With r2SCAN, we obtain for RuRhSrO6 in P312, No. 149 a r.m.s. amplitude of thermal vibration of Sr along the c-axis at T = 298 K of 0.080 Å, a root mean square atomic displacement (Sr, ⊥ c, 298 K) of 0.101 Å, a r.m.s. amplitude of thermal vibration of Rh along the c-axis at T = 298 K of 0.082 Å, a root mean square atomic displacement (Rh, ⊥ c, 298 K) of 0.068 Å, a r.m.s. amplitude of thermal vibration of Ru along the c-axis at T = 298 K of 0.085 Å and a root mean square atomic displacement (Ru, ⊥ c, 298 K) of 0.068 Å.
Calculations on Cu2CoSiO5 in C2/m with r2SCAN+U yield a Si a-axis RMS displacement at 298 K of 0.069 Å, a u_rms(Si) along b at 298 K of 0.071 Å, a r.m.s. amplitude of thermal vibration of Si along the c-axis at T = 298 K of 0.063 Å, an O a-axis RMS displacement at 298 K of 0.085 Å, a u_rms(O) along b at 298 K of 0.085 Å and a r.m.s. amplitude of thermal vibration of O along the c-axis at T = 298 K of 0.077 Å.
Calculations on PtScP in Pnma, No. 62 with r2SCAN yield a Sc a-axis RMS displacement at 298 K of 0.073 Å, a u_rms(Sc) along b at 298 K of 0.075 Å, a r.m.s. amplitude of thermal vibration of Sc along the c-axis at T = 298 K of 0.066 Å, a Pt a-axis RMS displacement at 298 K of 0.097 Å, a u_rms(Pt) along b at 298 K of 0.084 Å and a r.m.s. amplitude of thermal vibration of Pt along the c-axis at T = 298 K of 0.077 Å.
With r2SCAN, we obtain for LaPaN2Te in I4mm a r.m.s. amplitude of thermal vibration of Te along the c-axis at T = 298 K of 0.096 Å and a root mean square atomic displacement (Te, ⊥ c, 298 K) of 0.102 Å.
With r2SCAN, we obtain for CoNd2BaS5 in I4/mcm, No. 140 a r.m.s. amplitude of thermal vibration of Ba along the c-axis at T = 298 K of 0.108 Å, a root mean square atomic displacement (Ba, ⊥ c, 298 K) of 0.109 Å, a r.m.s. amplitude of thermal vibration of Nd along the c-axis at T = 298 K of 0.089 Å, a root mean square atomic displacement (Nd, ⊥ c, 298 K) of 0.082 Å, a r.m.s. amplitude of thermal vibration of Co along the c-axis at T = 298 K of 0.074 Å and a root mean square atomic displacement (Co, ⊥ c, 298 K) of 0.096 Å.
With r2SCAN+rVV10, we obtain for CaInBr3 in Cmcm a Br a-axis RMS displacement at 298 K of 0.150 Å, a u_rms(Br) along b at 298 K of 0.175 Å and a r.m.s. amplitude of thermal vibration of Br along the c-axis at T = 298 K of 0.169 Å.
With r2SCAN, we obtain for SrB2S4 in P21/c, No. 14 a S a-axis RMS displacement at 298 K of 0.096 Å, a u_rms(S) along b at 298 K of 0.093 Å and a r.m.s. amplitude of thermal vibration of S along the c-axis at T = 298 K of 0.093 Å.
With r2SCAN, we obtain for Hf3Ba2O8 in C2/m, No. 12 an O a-axis RMS displacement at 298 K of 0.090 Å, a u_rms(O) along b at 298 K of 0.087 Å and a r.m.s. amplitude of thermal vibration of O along the c-axis at T = 298 K of 0.086 Å.
With r2SCAN, we obtain for FeMnLa3S7 in P63, No. 173 a r.m.s. amplitude of thermal vibration of La along the c-axis at T = 298 K of 0.105 Å, a root mean square atomic displacement (La, ⊥ c, 298 K) of 0.090 Å, a r.m.s. amplitude of thermal vibration of Mn along the c-axis at T = 298 K of 0.097 Å, a root mean square atomic displacement (Mn, ⊥ c, 298 K) of 0.104 Å, a r.m.s. amplitude of thermal vibration of Fe along the c-axis at T = 298 K of 0.084 Å and a root mean square atomic displacement (Fe, ⊥ c, 298 K) of 0.098 Å.
With r2SCAN, we obtain for HfY2S5 in Pnma, No. 62 a S a-axis RMS displacement at 298 K of 0.083 Å, a u_rms(S) along b at 298 K of 0.080 Å and a r.m.s. amplitude of thermal vibration of S along the c-axis at T = 298 K of 0.078 Å.
With r2SCAN+U, we obtain for NiSiB2O6 in R-3, No. 148 a r.m.s. amplitude of thermal vibration of O along the c-axis at T = 298 K of 0.069 Å and a root mean square atomic displacement (O, ⊥ c, 298 K) of 0.056 Å.
With r2SCAN, we obtain for Cr2MnSe3S in Cm, No. 8 a Se a-axis RMS displacement at 298 K of 0.085 Å, a u_rms(Se) along b at 298 K of 0.079 Å, a r.m.s. amplitude of thermal vibration of Se along the c-axis at T = 298 K of 0.080 Å, a S a-axis RMS displacement at 298 K of 0.082 Å, a u_rms(S) along b at 298 K of 0.081 Å and a r.m.s. amplitude of thermal vibration of S along the c-axis at T = 298 K of 0.081 Å.